hexagonal ferrous sulfide [P63/mmc] was studied in SevenNet-0 (machine-learned potential), where its conventional cell volume (4 atoms) equals 49.98 Å³.
Within PET-MAD-S 1.6 (machine-learned potential), trigonal MoW2O9 [P-3m1] is found to have a conventional cell volume of 163.8 Å³ and a number of atoms in the cell of 12.
Within PBEsol, hexagonal Ir3YB2 [P6/mmm] is found to have a conventional cell volume (Z = 1) of 79.12 Å³.
monoclinic Al3Cu2Co [C2/m] was studied in HSE06, where its conventional cell volume (Z = 4) equals 297.7 Å³.